Ca₃Ga₃Al₂ [Cmcm] by DFT (r2SCAN) → energy above the ground-state hull 0.0 meV/atom, cohesive energy 3.25 eV atom⁻¹, DOS at E_F 0.27 per eV per atom, unenhanced Sommerfeld coefficient γ 5.12 mJ/(mol K²), density 3.51 g/cm³
Ba₈NiCu₂ [C2/m] by r²SCAN+rVV10 → energy above the ground-state hull 67 meV/atom, cohesive energy 2.76 eV atom⁻¹, DOS at E_F 0.73 per eV per atom, unenhanced Sommerfeld coefficient γ 19.0 mJ/(mol K²), density 4.04 g/cm³
Zr₆AuBi [I4/mmm] by DFT (r2SCAN) → energy above the ground-state hull 115 meV/atom, cohesive energy 5.22 eV atom⁻¹, DOS at E_F 1.09 per eV per atom, unenhanced Sommerfeld coefficient γ 20.64 mJ/(mol K²), density 8.81 g/cm³, formation energy with SOC -0.233 eV atom⁻¹
HfZrTi2P2 [I4mm] by DFT (r2SCAN) → energy above the ground-state hull 9 meV/atom, cohesive energy 5.94 eV atom⁻¹, DOS at E_F 0.42 per eV per atom, unenhanced Sommerfeld coefficient γ 6.00 mJ/(mol K²), density 7.28 g/cm³, formation energy with SOC -1.240 eV atom⁻¹
CoPd₂Te₂ [Ibam] by DFT (r2SCAN) → energy above the ground-state hull 72 meV/atom, cohesive energy 3.72 eV atom⁻¹, DOS at E_F 0.39 per eV per atom, unenhanced Sommerfeld coefficient γ 4.55 mJ/(mol K²), density 9.54 g/cm³, formation energy with SOC -0.217 eV atom⁻¹
Sc₂Pd₅Cu [Pbam] by DFT (r2SCAN) → energy above the ground-state hull 0.0 meV/atom, cohesive energy 4.89 eV atom⁻¹, DOS at E_F 0.21 per eV per atom, unenhanced Sommerfeld coefficient γ 4.00 mJ/(mol K²), density 9.31 g/cm³
Y₂Cu₃Au [Imm2] by DFT (r2SCAN) → energy above the ground-state hull 78 meV/atom, cohesive energy 4.28 eV atom⁻¹, DOS at E_F 0.50 per eV per atom, unenhanced Sommerfeld coefficient γ 7.14 mJ/(mol K²), density 8.01 g/cm³, formation energy with SOC -0.399 eV atom⁻¹
SrCr₂As₂ [I4/mmm] by DFT (r2SCAN) → energy above the ground-state hull 0.0 meV/atom, cohesive energy 3.61 eV atom⁻¹, DOS at E_F 0.51 per eV per atom, unenhanced Sommerfeld coefficient γ 6.00 mJ/(mol K²), density 5.43 g/cm³
Hf₂Fe₃Al [P6₃/mmc] by DFT (r2SCAN) → energy above the ground-state hull 0.0 meV/atom, cohesive energy 5.39 eV atom⁻¹, DOS at E_F 0.49 per eV per atom, unenhanced Sommerfeld coefficient γ 6.90 mJ/(mol K²), density 10.31 g/cm³, formation energy with SOC -0.340 eV atom⁻¹
Ag₂CuInSe₄ [I-42m] by DFT (r2SCAN) → energy above the ground-state hull 96 meV/atom, cohesive energy 3.02 eV atom⁻¹, DOS at E_F 0.50 per eV per atom, unenhanced Sommerfeld coefficient γ 9.44 mJ/(mol K²), density 6.43 g/cm³
Ti₂Ni₂₁B₆ [Fm-3m] by DFT (r2SCAN) → energy above the ground-state hull 0.0 meV/atom, cohesive energy 5.33 eV atom⁻¹, DOS at E_F 0.68 per eV per atom, unenhanced Sommerfeld coefficient γ 46.1 mJ/(mol K²), density 8.26 g/cm³
Zr₅NbRu₆ [Immm] by DFT (r2SCAN) → energy above the ground-state hull 17 meV/atom, cohesive energy 6.69 eV atom⁻¹, DOS at E_F 0.41 per eV per atom, unenhanced Sommerfeld coefficient γ 11.6 mJ/(mol K²), density 9.39 g/cm³
TiVCrMn [P4mm] by DFT (r2SCAN) → energy above the ground-state hull 51 meV/atom, cohesive energy 4.08 eV atom⁻¹, DOS at E_F 0.83 per eV per atom, unenhanced Sommerfeld coefficient γ 7.84 mJ/(mol K²), density 6.15 g/cm³
La₃Pt₅Zn₆ [Pmmn] by DFT (r2SCAN) → energy above the ground-state hull 21 meV/atom, cohesive energy 4.36 eV atom⁻¹, DOS at E_F 0.54 per eV per atom, unenhanced Sommerfeld coefficient γ 17.8 mJ/(mol K²), density 11.1 g/cm³, formation energy with SOC -0.842 eV atom⁻¹
LaRhGa [Pnma] by DFT (r2SCAN) → energy above the ground-state hull 0.0 meV/atom, cohesive energy 4.95 eV atom⁻¹, DOS at E_F 0.51 per eV per atom, unenhanced Sommerfeld coefficient γ 3.63 mJ/(mol K²), density 8.28 g/cm³
La2Co2Ag [Cmmm] by DFT (r2SCAN) → energy above the ground-state hull 49 meV/atom, cohesive energy 4.12 eV atom⁻¹, DOS at E_F 0.54 per eV per atom, unenhanced Sommerfeld coefficient γ 6.35 mJ/(mol K²), density 7.36 g/cm³
MnPt₂Au [I4/mmm] by DFT (r2SCAN) → energy above the ground-state hull 60 meV/atom, cohesive energy 4.89 eV atom⁻¹, DOS at E_F 0.50 per eV per atom, unenhanced Sommerfeld coefficient γ 4.68 mJ/(mol K²), density 17.06 g/cm³, formation energy with SOC -0.378 eV atom⁻¹
SrCo₄B₄ [P4₂/n] by DFT (r2SCAN) → energy above the ground-state hull 38 meV/atom, cohesive energy 5.30 eV atom⁻¹, DOS at E_F 0.32 per eV per atom, unenhanced Sommerfeld coefficient γ 6.84 mJ/(mol K²), density 6.45 g/cm³
La₄PtSeS₂ [P2/m] by r²SCAN+rVV10 → energy above the ground-state hull 48 meV/atom, cohesive energy 6.05 eV atom⁻¹, DOS at E_F 0.58 per eV per atom, unenhanced Sommerfeld coefficient γ 10.96 mJ/(mol K²), density 6.95 g/cm³, formation energy with SOC -2.054 eV atom⁻¹
RuZn₄ [I4/m] by DFT (r2SCAN) → energy above the ground-state hull 81 meV/atom, cohesive energy 2.52 eV atom⁻¹, DOS at E_F 0.27 per eV per atom, unenhanced Sommerfeld coefficient γ 3.10 mJ/(mol K²), density 8.84 g/cm³
WNiRh₆ [C2/m] by DFT (r2SCAN) → energy above the ground-state hull 62 meV/atom, cohesive energy 5.75 eV atom⁻¹, DOS at E_F 1.15 per eV per atom, unenhanced Sommerfeld coefficient γ 21.76 mJ/(mol K²), density 13.12 g/cm³, formation energy with SOC -0.092 eV atom⁻¹
BaRhGa [P213] by DFT (r2SCAN) → energy above the ground-state hull 59 meV/atom, cohesive energy 4.03 eV atom⁻¹, DOS at E_F 0.58 per eV per atom, unenhanced Sommerfeld coefficient γ 4.08 mJ/(mol K²), density 6.57 g/cm³
Ti₂FeGa₂ [I4₁/amd] by DFT (r2SCAN) → energy above the ground-state hull 75 meV/atom, cohesive energy 4.30 eV atom⁻¹, DOS at E_F 0.17 per eV per atom, unenhanced Sommerfeld coefficient γ 2.05 mJ/(mol K²), density 6.36 g/cm³
Ta₂CSe₂ [R-3m] by r²SCAN+rVV10 → energy above the ground-state hull 0.0 meV/atom, cohesive energy 6.87 eV atom⁻¹, DOS at E_F 0.18 per eV per atom, unenhanced Sommerfeld coefficient γ 2.05 mJ/(mol K²), density 10.13 g/cm³, formation energy with SOC -0.911 eV atom⁻¹
YScMg₁₄ [P4/mmm] by DFT (r2SCAN) → energy above the ground-state hull 16 meV/atom, cohesive energy 2.02 eV atom⁻¹, DOS at E_F 0.53 per eV per atom, unenhanced Sommerfeld coefficient γ 20.0 mJ/(mol K²), density 2.12 g/cm³
Mg₂Hg₂IO₆ [C2/m] by DFT (r2SCAN) → energy above the ground-state hull 82 meV/atom, cohesive energy 3.32 eV atom⁻¹, DOS at E_F 0.05 per eV per atom, unenhanced Sommerfeld coefficient γ 1.2 mJ/(mol K²), density 6.40 g/cm³, formation energy with SOC -1.244 eV atom⁻¹
TiIr2Al8 [Immm] by DFT (r2SCAN) → energy above the ground-state hull 24 meV/atom, cohesive energy 4.99 eV atom⁻¹, DOS at E_F 0.26 per eV per atom, unenhanced Sommerfeld coefficient γ 6.7 mJ/(mol K²), density 6.38 g/cm³, formation energy with SOC -0.648 eV atom⁻¹
La2RhIn [Pnma] by DFT (r2SCAN) → energy above the ground-state hull 5 meV/atom, cohesive energy 4.67 eV atom⁻¹, DOS at E_F 0.84 per eV per atom, unenhanced Sommerfeld coefficient γ 7.92 mJ/(mol K²), density 7.22 g/cm³
Mn6SiB2 [Immm] by DFT (r2SCAN) → energy above the ground-state hull 85 meV/atom, cohesive energy 4.30 eV atom⁻¹, DOS at E_F 0.44 per eV per atom, unenhanced Sommerfeld coefficient γ 9.36 mJ/(mol K²), density 6.69 g/cm³
Zr₂PdPt₉ [P4/mmm] by DFT (r2SCAN) → energy above the ground-state hull 7 meV/atom, cohesive energy 6.31 eV atom⁻¹, DOS at E_F 0.80 per eV per atom, unenhanced Sommerfeld coefficient γ 22.6 mJ/(mol K²), density 17.77 g/cm³, formation energy with SOC -0.741 eV atom⁻¹
A15 Nb₃Ir by DFT (r2SCAN) → energy above the ground-state hull 0.0 meV/atom, cohesive energy 7.09 eV atom⁻¹, DOS at E_F 0.54 per eV per atom, unenhanced Sommerfeld coefficient γ 5.04 mJ/(mol K²), density 11.46 g/cm³, formation energy with SOC -0.499 eV atom⁻¹ [experimental value: density = 11.52 g/cm³]
SrCo₄As₁₂ [Im-3] by DFT (r2SCAN) → energy above the ground-state hull 51 meV/atom, cohesive energy 3.59 eV atom⁻¹, DOS at E_F 0.33 per eV per atom, unenhanced Sommerfeld coefficient γ 13.4 mJ/(mol K²), density 7.01 g/cm³